Simulation summary

* trigonal Cs₂La₂OSe₃ (P3m1): r2SCAN meta-GGA volume of the conventional unit cell (8 atoms) 252.7 Å³, volume per atom 31.59 Å³
* tetragonal Pm₃Nb₂N₆ (I4/mmm): r2SCAN meta-GGA cell volume (Z = 2) 317.5 Å³
* Li3LaSb2 (P-3m1): DFT (PBEsol) unit cell volume 133.9 Å³, number of atoms in the cell 6
* MgZn5S6 (P3m1): DFT (PBE) cell volume 247.5 Å³, number of formula units Z 1
* tetragonal SrZrN₂ (P4/nmm): DFT (PBE) cell volume V (Z = 2) 137.6 Å³
* monoclinic NaSc₂InS₄ (P2/m): r²SCAN+rVV10 conventional cell volume (Z = 1) 170.2 Å³
* TaSb3O8 (P1): r2SCAN meta-GGA conventional cell volume 639.4 Å³, number of atoms in the cell 48
* Pb3Cd2Se5 (C2/m): DFT (PBEsol) volume of the conventional unit cell 520.0 Å³, number of atoms in the cell 20
* triclinic Bi₃AsO₆ (P-1): HSE06+D3 unit cell volume 335.2 Å³, number of atoms in the cell 20
* trigonal CaRhO₆I (P312): SevenNet-0 (machine-learned potential) unit cell volume (Z = 1) 121.7 Å³
* orthorhombic Cs₂Ba₃(P₂O₇)₂ (P2₁2₁2₁): vdW-DF-cx unit cell volume 1608 Å³, number of atoms in the cell 92
* InGa2AuSb4 (Pmm2): r2SCAN meta-GGA unit cell volume (Z = 1) 242.7 Å³